Simulation summary

Compound; Space group; Theory; CIELAB lightness L*; a*; CIELAB b* (+ yellow, − blue); C* value in CIELAB color space
PaHBr₂; R3m, no. 160; r2SCAN+rVV10; 35; 3; -11; 11
LaIr2Si; Cmcm; DFT-r2SCAN; 77; -2; 2; 2
Y2AuGa3; P3m1; DFT-r2SCAN; 82; -3; 5; 6
LaPdPtAl; R3m, no. 160; DFT-r2SCAN; 75; 13; 2; 13